Simulation summary

NaCdSbS3 (C2/c) by r²SCAN -> electronic dielectric constant 6.43, lattice contribution to the static dielectric constant 8.22, refractive index n 2.54, optical birefringence 0.130, optical reflectivity at photon energies below Eg 0.189, electronic polarisability 21.8 Å³ per formula unit
monoclinic Y2ZnO4 (C2/m) by r²SCAN -> electronic dielectric constant 3.78, lattice contribution to the static dielectric constant 12.2, refractive index n 1.94, optical birefringence 0.063, optical reflectivity at photon energies below Eg 0.103, electronic polarisability 11.3 Å³ per formula unit
CaNb3O8 (Cm) by HSE -> electronic dielectric constant 7.59, refractive index n 2.76, optical birefringence 0.574, optical reflectivity at photon energies below Eg 0.219, electronic polarisability 28.3 Å³ per formula unit
rhombohedral MnPtF6 (R-3) by HSE -> electronic dielectric constant 2.94, refractive index n 1.71, optical birefringence 0.052, optical reflectivity at photon energies below Eg 0.069, electronic polarisability 9.92 Å³ per formula unit
tetragonal CsPb2Cl5 by HSE -> electronic dielectric constant 3.70, refractive index n 1.92, optical birefringence 0.221, optical reflectivity at photon energies below Eg 0.100, electronic polarisability 26.8 Å³ per formula unit
monoclinic Sb2OSe2 (C2/m) by r2SCAN and r2SCAN+rVV10 -> electronic dielectric constant 10.0, lattice contribution to the static dielectric constant 51.2, refractive index n 3.17, optical birefringence 0.674, optical reflectivity at photon energies below Eg 0.270, electronic polarisability 21.4 Å³ per formula unit
orthorhombic NaNpO2(CO3) (Pmn21) by r2SCAN and HSE06 -> electronic dielectric constant 2.66, lattice contribution to the static dielectric constant 4.04, refractive index n 1.63, optical birefringence 0.066, optical reflectivity at photon energies below Eg 0.058, electronic polarisability 9.68 Å³ per formula unit
rhombohedral Sr4TeS3 (R-3m) by r2SCAN and r2SCAN+rVV10 -> electronic dielectric constant 4.66, lattice contribution to the static dielectric constant 5.84, refractive index n 2.16, optical birefringence 0.022, optical reflectivity at photon energies below Eg 0.135, electronic polarisability 30.9 Å³ per formula unit